Computed values

formula	symmetry	theory	calculated energy band gap [eV]	experiment
silver indium selenide	Pmn2_1, #31	LAK	0.00	AgInSe2 (chalcopyrite, I-42d): band gap = 1.24 eV (direct)